Calculated properties

When trigonal GeO₈Si₂Ti (P3m1, No. 156) is calculated with rigid-ion Morse (force field), the conventional cell volume (12 atoms) is 233.4 Å³ and the volume per atom is 19.45 Å³.

We ran DFT (PBE) on tetragonal IrSi₂Ti (P4/mmm, No. 123) and found that its conventional cell volume is 55.60 Å³, its number of formula units Z is 1 and its volume per atom is 13.90 Å³.

When rhombohedral CdS₂Zn (R3m, No. 160) is calculated with MS1, the conventional cell volume (hexagonal axes) is 545.4 Å³ and the number of formula units Z is 6.

When antiperovskite La3InN (Pm-3m) is calculated with DFT (r2SCAN), the conventional cell volume (5 atoms) is 135.6 Å³.

When La4YSe5 (I4/mmm) is calculated with PET-OMAD-S (machine-learned potential), the conventional cell volume is 529.8 Å³, the number of atoms in the cell is 20 and the volume per atom is 26.49 Å³.

When Cr2ReO6 (P42/mnm) is calculated with r²SCANh, the conventional cell volume (Z = 2) is 183.1 Å³.

We ran revPBE+D3 on La4FeSb2Se10 (Pbcm) (remark: D3 may have made this false) and found that its conventional cell volume (68 atoms) is 1661 Å³ and its volume per atom is 24.43 Å³.

We ran r²SCANh on monoclinic As₂Ga₂GeSe₂Si₂ (P2₁, No. 4) and found that its conventional cell volume is 414.7 Å³, its number of atoms in the cell is 18 and its volume per atom is 23.04 Å³.

We ran r²SCAN+D3(BJ) on monoclinic PdPt₅S₆Te₆ (Cm, No. 8) and found that its conventional cell volume (36 atoms) is 788.3 Å³ and its volume per atom is 21.90 Å³.

When gallium(III) antimonide is calculated with MS2, the conventional cell volume is 228.2 Å³, the number of formula units Z is 4 and the volume per atom is 28.53 Å³.

We ran r²SCAN+U on Fe4Ta2O9 (C2) and found that its conventional cell volume is 678.0 Å³ and its number of formula units Z is 4.

When monoclinic CuMg₄Pd₇Zr₄ (Cm, No. 8) is calculated with SevenNet-0 (machine-learned potential), the conventional cell volume (32 atoms) is 582.4 Å³.

When orthorhombic AsNa₂S₄Tl (Pmn2₁, No. 31) is calculated with r²SCAN+rVV10, the conventional cell volume (Z = 2) is 396.8 Å³.

We ran HISS on monoclinic C₄Hf₆NZr₂ (C2/m, No. 12) and found that its conventional cell volume is 392.3 Å³, its number of formula units Z is 2 and its volume per atom is 15.09 Å³.

We ran hybrid DFT (HSE06) on cubic Br₆Rb₂W (Fm3̄m, No. 225) and found that its conventional cell volume (Z = 4) is 1201 Å³ and its volume per atom is 33.37 Å³.

We ran DFT (PBEsol) on hexagonal In₂IrZn (P6₃/mmc, No. 194) and found that its conventional cell volume is 145.1 Å³ and its number of formula units Z is 2.

When AuInSn (Cm) is calculated with DFT (LDA), the conventional cell volume (Z = 6) is 421.0 Å³.

When 6H-zinc(II) sulfide (P6₃mc, No. 186) is calculated with PET-OMAD-S (machine-learned potential), the conventional cell volume (12 atoms) is 230.7 Å³ and the volume per atom is 19.22 Å³.

We ran PET-OMat-S (machine-learned potential) on Ag4SiGeTe6 (Cm) and found that its conventional cell volume is 763.1 Å³ and its number of formula units Z is 2.

When tetragonal CdMgSe₂ (P4̄m2, No. 115) is calculated with DFT (PBEsol), the conventional cell volume is 217.4 Å³ and the number of formula units Z is 2.

When beta-CdH₂O₂ is calculated with MACE-MPA-0+D3(BJ) (machine-learned potential), the conventional cell volume (Z = 1) is 50.52 Å³.

We ran DFT (PBEsol) on RhPd3 (Pmmn) and found that its conventional cell volume (Z = 2) is 115.4 Å³ and its volume per atom is 14.42 Å³.

When cubic NbTi₂Zn (Fm3̄m, No. 225) is calculated with DFT (r2SCAN), the conventional cell volume is 260.6 Å³ and the number of atoms in the cell is 16.

When trigonal Mg₂S₃Sc₂Te₂ (P3̄m1, No. 164) is calculated with rev-vdW-DF2, the conventional cell volume is 232.3 Å³ and the number of atoms in the cell is 9.